1. Ti3Ru5Al2 [P4/mmm]: PBEsol (remark: doubtful) density of states N(E) averaged over approximately EF ± 0.2 eV 0.469 states/eV per atom
2. V2Nb2CN [P3m1]: WC density of states N(E) averaged over approximately EF ± 0.2 eV 0.476 states/eV per atom
3. LuPd2Ag [P4/mmm]: TM density of states N(E) averaged over approximately EF ± 0.2 eV 0.447 states/eV per atom, average band velocity magnitude at EF 2.729 10⁵ m/s
4. Zn2Ni3As [R-3m]: LDA (remark: doubtful: the average over energy may be far from the value at the Fermi level itself, and can even change the other way) density of states N(E) averaged over approximately EF ± 0.2 eV 0.554 states/eV per atom
5. FeIr4In3 [P4/mmm], +2.4% biaxial strain in the (001) plane, other dimensions held: GAM (remark: doubtful: it relaxed to a cell whose proportions differ from the given one's by over 8%) density of states N(E) averaged over approximately EF ± 0.2 eV 0.729 states/eV per atom, spin polarization near the Fermi level -31.44 %, max. atomic spin moment ms 3.454 μB, E_strained − E_unstrained 18.55 meV/atom, average in-plane stress (σxx + σyy)/2 (tensile > 0) 7.403 GPa
6. TiTa4Fe5 [P4/mmm], biaxially strained by +1.2% in the (001) plane: r²SCAN (remark: doubtful) density of states N(E) averaged over approximately EF ± 0.2 eV 0.600 states/eV per atom, spin polarization near the Fermi level 59.95 %, max. atomic spin moment ms 1.527 μB
7. BaPdZnAl [R3m], (11-20) surface, 10.9 Å film: r²SCAN density of states N(E) averaged over approximately EF ± 0.2 eV 0.624 states/eV per atom
8. V5Ir4Pd [P4/mmm]: PBEsol density of states N(E) averaged over approximately EF ± 0.2 eV 1.066 states/eV per atom
9. Zr6FeCo5 [Cmmm], (010) slab, thickness t = 13.3 Å: HSE06 density of states N(E) averaged over approximately EF ± 0.2 eV 0.467 states/eV per atom, spin polarization near the Fermi level 2.24 %, max. atomic spin moment ms 2.241 μB
10. Sc4Ru2ZnGa [R-3m], (11-20) slab, thickness t = 6.9 Å: PBEsol density of states N(E) averaged over approximately EF ± 0.2 eV 0.761 states/eV per atom
11. Zr4PdLi [P4/mmm]: LDA (VWN)+SOC density of states N(E) averaged over approximately EF ± 0.2 eV 0.589 states/eV per atom
12. MnPtCu2 [P4/mmm], at 5 GPa: LDA density of states N(E) averaged over approximately EF ± 0.2 eV 0.479 states/eV per atom, average band velocity magnitude at EF 4.141 10⁵ m/s, spin polarization near the Fermi level -33.23 %, max. atomic spin moment ms 3.651 μB, MAE (positive for easy axis) -0.280 meV/atom, uniaxial magnetocrystalline anisotropy constant Ku (positive for easy axis) -3.688 MJ/m³